| Formula | Symmetry | Functional | Total magnetic moment per formula unit [Bohr magnetons] |
|---|---|---|---|
| rutile NiF2 | P42/mnm | r2SCAN+rVV10 | 0.00 |